MACE-MPA-0 (machine-learned potential) run on AsBi2Mg6N in Fm-3m, cubic finished: lowest Γ-point phonon frequency excluding acoustic modes (imaginary reported as negative) = -74.54 cm-1